First-principles data

* YCsO2 (P6_3/mmc): GGA-PBEsol volume per atom 20 Å³ per atom